Simulation summary

compound & symmetry & theory & remark & total spin moment [μB per formula unit] \\
\hline
BaScRhO$_{6}$ & P312 & BEEF-vdW & another spin order may be lower & 2.00 \\